Computed values

* LiCo(CO3)(PO4) in No. 4: r2SCAN+U density of states effective mass for electrons 4.0 m₀, effective density of states for electrons at room temperature 2e+20 cm⁻³, energy separation to the next conduction band of the same spin 0.07 eV, valence-band hole effective mass 5.4 m₀, density-of-states mass md* for holes 8.5 m₀, effective density of states in the valence band at room temperature 6.2e+20 cm⁻³
* ZrTa2WC4 in R3m, (11-20) surface, 6.3 Å film: HSE06 (remark: doubtful: it includes the strain energy of another functional's geometry) specific surface energy 3.3 J m-2
* LuCo2Ge2 in No. 69: PBEsol volume 15 A^3/atom
* SrRuPdSn2 in P4/nmm: r²SCAN ruthenium 4d occupation number per atom 7.7, occupied Ru 4d band center relative to the Fermi level -1.49 eV, palladium 4d occupation number per atom 9.4, occupied Pd 4d band center relative to the Fermi level -3.30 eV, tin 5s occupation number per atom 1.5, occupied Sn 5s band center relative to the Fermi level -7.51 eV